* SrBeGe2O6 in C2/c: r²SCAN+SOC SOC-induced valence-band spin splitting 0.00 meV, valence-band spin-splitting coefficient α 0.00 eV Å, CB spin splitting 0.00 meV, linear spin-splitting coefficient of the conduction band 0.00 eV Å
* Cs2PdSb2 in Cmcm, n-type carriers: r²SCAN+SOC (remark: The undoped crystal's own electrons and holes change the coefficient by 10 μV/K or more up to 10¹⁹ per cm³ at 900 K, and the second set's often at heavier doping and lower temperature too. Those values hang on the gap, and on giving electrons and holes the same relaxation time. HSE06 gives these bands a gap of 1.23 eV) absolute Seebeck coefficient S(T = 600 K) at doping level N = 1e+18 cm⁻³ -669 uV/K, absolute Seebeck coefficient S(T = 600 K) at doping level N = 1e+19 cm⁻³ -472 uV/K, absolute Seebeck coefficient S(T = 600 K) at doping level N = 1e+20 cm⁻³ -278 uV/K, absolute Seebeck coefficient S(T = 600 K) at doping level N = 1e+21 cm⁻³ -106 uV/K
* hexagonal perovskite Ba5Nb4O15: r2SCAN percentage change in lattice constant a for a volume change of 1% 0.29, Δc/c (%) per 1% ΔV/V 0.43
* K2Nd2IrO7 in R-3c: r2SCAN average on-site force constant of K 54 N/m, average on-site force constant of Nd 195 N/m, average on-site force constant of Ir 734 N/m, average on-site force constant of O 177 N/m
* GaAlO3 in Pna21, at 300 K: r2SCAN upper cut-off frequency enclosing 50% of the integrated spectral thermal conductivity κ(ω) for 100 nm grains 87 1/cm, upper cut-off frequency enclosing 90% of the integrated spectral thermal conductivity κ(ω) for 100 nm grains 300 1/cm
* Mg3HgO4 in Cmmm, Ni on Mg's site, site 2a at 0 0 0: r²SCAN with HSE06 band edges number of unpaired spins in charge state +2 0.00, number of unpaired spins in charge state +1 1, number of unpaired spins in charge state 0 2
* RhAs2 in P21/c: r²SCAN shifted to the HSE06 gap refractive index n (λ → ∞) 4.78, electronic dielectric constant 22.8, refractive index at 589 nm 4.80, optical anisotropy Δn in the long-wavelength limit 0.288, birefringence at 589 nm 1.002, photon energy at which the direct absorption coefficient reaches 1 μm⁻¹ 0.81 eV
* Sr3Au6Sn2Si in P-3m1: r2SCAN volume-normalised absorption cross-section of a small spherical particle in water over 400–700 nm 18 μm²/μm³, volume-normalised absorption cross-section of a small spherical particle in water over 700–1350 nm 6.5 μm²/μm³
* GaPTeS3 in P1: r²SCAN+rVV10 electric field gradient (EFG) V_zz at gallium nuclei 2.46 ×10²¹ V/m², (V_xx − V_yy)/V_zz at the Ga site 0.98, absolute value of the nuclear quadrupole coupling constant of gallium 10.2 MHz, highest NQR transition frequency for Ga 5.85 MHz, electric field gradient (EFG) V_zz at phosphorus nuclei -1.74 ×10²¹ V/m², (V_xx − V_yy)/V_zz at the P site 0.31
* Ag3InGa2Se6 in C2/m: PET-OMAD-S (machine-learned potential) enthalpy of formation -0.30 eV per atom
* C8H6Cl3NO in Pc: r²SCAN+rVV10 electron effective mass m* 4.10 mₑ
* SrNi2Fe(PO4)3 in Imma: r²SCAN+U calculated direct band gap 2.42 eV